| formula | symmetry | case | method | remark | result |
|---|---|---|---|---|---|
| Al1 Ba2 Pt2 | C2/c | - | r2SCAN | - | Ba 5d partial density of states at the Fermi level per eV per Ba atom 0.22; Pt 5d partial density of states at the Fermi level per eV per Pt atom 0.095; Al 3p partial density of states at the Fermi level per eV per Al atom 0.37 |
| CrBr2Cl | C2/m | - | r2SCAN+U+rVV10 | - | G 12.3 GPa; Young's modulus E 30.9 GPa; Poisson's ratio ν 0.26; ρ 4.02 g/cm³; hydrostatic bulk modulus 18.4 GPa; Ranganathan–Ostoja-Starzewski anisotropy index 3.8 |
| Au1 C2 Ga1 V4 | P6̄m2 | - | r2SCAN | - | resistivity temperature coefficient α at 300 K 0.42 % per K; specific electrical resistance at 77 K 2.3 μΩ cm; electrical resistivity ρ at 300 K of a 8 nm wire oriented along the most favourable of the three axes 30 μΩ cm; current-weighted electron mean free path at 300 K 6.7 nm; transport relaxation time τtr (Drude model, 300 K) 18 fs; electronic thermal conductivity from the Wiedemann–Franz law at 300 K 29 W m-1 K-1 |
| Mg1 O6 Ta1 V2 | R3 | - | CHGNet 0.3.0 (machine-learned potential) | - | compression modulus 110 GPa |
| ordered Zr₀.₅Ti₀.₅Br₂ | Cm | - | HSE06 | - | calculated electronic band gap of a single layer 1.15 eV |
| Fe1 Ga3 Pd12 | P4/mmm | - | r2SCAN | - | 4p orbital population per Ga atom (occupied states) 2.0; Ga 4p-band center vs. EF (occupied states) -3.84 eV |
| Al3 As3 Ga1 Sb1 | P3m1 | -2.4% (0001) biaxial strain | GFN1-xTB (tight binding) | - | lowest q = 0 optical phonon frequency ν_opt (minus sign if imaginary) -33.33 cm⁻¹ |
| (0001)-oriented As4 Cd1 In4 Te1 surface | P3̄m1 | - | r2SCAN+rVV10 | - | work function φ 6.22 eV |
| SrPbMo2O8 | I-4 | - | PBEsol | - | static dielectric constant ε0 17.7 |
| Ge2 P4 Sr3 | P2₁/c | - | r2SCAN+rVV10 | - | rms displacement of P along the a axis at 298 K 0.089 Å; root mean square displacement (RMSD) of P along the crystallographic b axis at 298 K 0.093 Å; √⟨u_c²⟩ of P at 298 K 0.090 Å |
| wurtzite AlN | P6₃mc | Va_N–Hᵢ | HSE06 | - | net spin moment at charge 0 0 μB; net spin moment at charge -1 1 μB; net spin moment at charge -2 0 μB |
| Ni4 Ru1 | I4/m | Cᵢ⁰, calculated in a cell of 30 atoms | OFR2 | doubtful: the average over energy may be far from the value at the Fermi level itself, and can even change the other way | electronic DOS in a window of about ±0.4 eV centered on the Fermi energy 1.468 states/eV per atom |
| NiSi(001)/V₃Si(100) interface | - | - | r2SCAN+rVV10 | - | work of separation 3.90 J m⁻²; shortest film–substrate distance 2.35 Å; ΔΦ (NiSi relative to V₃Si) 0.25 eV |
| NaCl(100)/Ta₂O₅(110) | - | - | r2SCAN+rVV10 with HSE06 band edges | - | VBO (NaCl − Ta₂O₅) -0.760 eV; CBO (NaCl − Ta₂O₅) 1.24 eV |
| ordered W₀.₂₅Mo₀.₇₅Se₂ | P6̄m2 | at T = 300 K | r2SCAN+rVV10 | - | lattice thermal conductivity along the a axis 51 W m-1 K-1; LTC along the b-axis 51 W m-1 K-1; c-axis lattice thermal conductivity 1.5 W m-1 K-1 |
| Cl5 Pu1 V1 | P2₁/m | - | r2SCAN+U+rVV10 | - | Cl 3p-band center vs. VBM (occupied states) -3.81 eV |
| Al1 Ba2 Te4 | P2₁/m | mobile holes (h⁺) | r2SCAN+SOC | The undoped crystal's own electrons and holes change the coefficient by 10 μV/K or more up to 10²⁰ per cm³ at 300 K, up to 10²¹ at 600 K and up to 10²¹ at 900 K, and the second set's often at heavier doping and lower temperature too. Those values, of which some even have their sign reversed, hang on the overlap, and on giving electrons and holes the same relaxation time. r2SCAN can close a real gap. HSE06 gives these bands no gap | absolute Seebeck coefficient S(T = 300 K) at doping level N = 1e+18 cm⁻³ -12 μV K⁻¹; absolute Seebeck coefficient S(T = 300 K) at doping level N = 1e+19 cm⁻³ -11 μV K⁻¹; absolute Seebeck coefficient S(T = 300 K) at doping level N = 1e+20 cm⁻³ 12 μV K⁻¹; absolute Seebeck coefficient S(T = 300 K) at doping level N = 1e+21 cm⁻³ 1 μV K⁻¹ |
| Cl8 Na2 Pb1 Pu1 | P2/m | - | HSE06 | - | calculated energy band gap 1.17 eV |
| Bi1 Li4 Mn1 O6 | C2 | - | r2SCAN+U | - | electron density-of-states effective mass 0.84 m₀; effective DOS Nc (T = 300 K) 1.9e+19 cm^-3; energy distance to the next-lowest conduction band with the same spin orientation 0.31 eV; hole effective mass 6.3 m₀; hole DOS effective mass 6.1 m₀; effective density of states for holes at T = 300 K 3.8e+20 cm^-3 |
| ordered Hf₀.₅Zr₀.₅O₂ | Pc | Al_Hf–Y_Hf, chemically ordered alloy | HSE06 | the host may rearrange around Al_Hf–Y_Hf(0) | (0/2-) CTL above the VBM 1.50 eV; (0/2-) CTL below the CBM 4.09 eV |
| Al3 B2 Fe5 | P4/mbm | - | r2SCAN | - | Fe 3d partial density of states at the Fermi level per eV per Fe atom 0.70; Al 3p partial density of states at the Fermi level per eV per Al atom 0.16; B 2p partial density of states at the Fermi level per eV per B atom 0.062 |
| Al2 Co3 W1 | P4/mmm | -1.5% (001) biaxial strain | HSE06 | - | lowest q = 0 optical phonon frequency ν_opt (minus sign if imaginary) 124.7 cm⁻¹ |
| Ag1 Cl6 Na1 Pu1 | P3̄1c | - | r2SCAN+U | - | Cl 3p-band center vs. VBM (occupied states) -2.10 eV |
| Cl4 Na1 Pd1 | P2₁/c | - | r2SCAN+rVV10 shifted to the HSE06 gap | - | calculated onset–gap separation (E_onset − E_gap) 0.02 eV; direct absorption onset at α = 10 μm⁻¹ 2.09 eV; ideal PCE at 0.5 μm absorber thickness (direct transitions only) 21.7 % |
| Ce6BiS12 | R-3 | - | r2SCAN+rVV10 | - | net magnetization 0.16 Bohr magnetons per atom |
| α-BeSO₄ | - | at T = 300 K | r2SCAN | - | median free path ℓ of the phonons that carry heat 23 nm; median vg of heat-carrying phonons 4.1 km s⁻¹; median τ of heat-carrying phonons 5.1 ps |
| BaFeO4 | Pnma | - | r2SCAN+U | - | b-axis electron effective mass 2.5 m₀; conduction-band effective mass along a 28 m₀; conduction-band effective mass along c 32 m₀ |
| Ba2 Cd1 Mg1 Se6 Zn2 | C2/m | -1.6% (010) biaxial strain | r2SCAN | - | static dielectric constant ε0 15.0 |
| Cu8 Rh1 | I4/mmm | - | r2SCAN | - | formation energy 0.01 eV/atom |
| RbKVSe2S | C2/m | - | r2SCAN+rVV10 | - | splitting of the top two valence bands 0.97 eV |
| Mo1 Rh1 Ti2 | P4/mmm | - | r2SCAN | metallic, and in good metals electrons carry most of the heat | B/G 3.49; longitudinal sound velocity 5.78 km s⁻¹; transverse elastic wave velocity vt 2.63 km s⁻¹; average elastic wave velocity vm 2.97 km s⁻¹; TD 357 K; minimal lattice thermal conductivity (k_min) 1.0 W m-1 K-1 |
| Fr6 Ga8 Sn1 | Cm | dopants on mutually distant sites | HSE06 | - | calculated ε(lowest unoccupied) − ε(highest occupied) 0.000 eV |